Computed values

| Compound | Space group | Theory | Remark | K/μ | Compressional wave velocity [km/s] | Transverse sound velocity [km/s] | Debye-averaged speed of sound [km/s] | Debye characteristic temperature [K] | Minimum lattice thermal conductivity [W m⁻¹ K⁻¹] |
|---|---|---|---|---|---|---|---|---|---|
| Ba₃WN₃ | P6₃/m, no. 176 | r2SCAN+rVV10 | metallic, and in good metals electrons carry most of the heat | 1.92 | 3.63 | 2.01 | 2.24 | 231 | 0.51 |
| ScAuZn | P6̄2m, no. 189 | DFT-r2SCAN | metallic, and in good metals electrons carry most of the heat | 3.28 | 4.01 | 1.87 | 2.10 | 239 | 0.63 |
| MgCdS₂ | I4̄2d, no. 122 | DFT-r2SCAN | - | 3.16 | 4.95 | 2.34 | 2.63 | 272 | 0.64 |
| SrLaPd₂ | P2₁/m, no. 11 | DFT-r2SCAN | metallic, and in good metals electrons carry most of the heat | 2.72 | 3.38 | 1.68 | 1.88 | 188 | 0.42 |
| Ca₃YAg₄ | P4/mmm, no. 123 | DFT-r2SCAN | metallic, and in good metals electrons carry most of the heat | 2.58 | 3.58 | 1.81 | 2.03 | 207 | 0.47 |
| La₃Ir₂Cu₄ | C2/m, no. 12 | DFT-r2SCAN | metallic, and in good metals electrons carry most of the heat | 4.11 | 3.56 | 1.53 | 1.72 | 186 | 0.49 |
| SrLa2SnO6 | R3 | DFT-r2SCAN | - | 2.30 | 5.22 | 2.74 | 3.06 | 364 | 0.95 |
| CeIrSi | P2₁3, no. 198 | DFT-r2SCAN | metallic, and in good metals electrons carry most of the heat | 6.34 | 3.82 | 1.38 | 1.57 | 168 | 0.48 |
| AlSe | P6₃mc, no. 186 | r2SCAN+rVV10 | - | 1.68 | 3.97 | 2.29 | 2.54 | 259 | 0.56 |
| La₂Hf₂O₅S₂ | I4/mmm, no. 139 | DFT-r2SCAN | - | 2.29 | 5.59 | 2.94 | 3.29 | 375 | 0.94 |
| LiTaIrGa | F-43m | DFT-r2SCAN | - | 2.06 | 4.94 | 2.68 | 2.99 | 367 | 0.97 |
| Ba2Sc2Mg15 | R-3m | DFT-r2SCAN | metallic, and in good metals electrons carry most of the heat | 1.53 | 5.10 | 3.01 | 3.34 | 331 | 0.69 |
| Pd3Se8 | R-3 | DFT-r2SCAN | metallic, and in good metals electrons carry most of the heat | 4.84 | 3.44 | 1.38 | 1.57 | 168 | 0.45 |
| SrPtSeO6 | P312 | DFT-r2SCAN | - | 2.25 | 5.42 | 2.87 | 3.20 | 403 | 1.1 |
| Pd3Cu2Zn | P-3m1 | DFT-r2SCAN | metallic, and in good metals electrons carry most of the heat | 2.87 | 4.86 | 2.37 | 2.66 | 333 | 0.95 |
| YAgO3 | Pbcm | DFT-r2SCAN | - | 2.58 | 5.45 | 2.75 | 3.09 | 389 | 1.1 |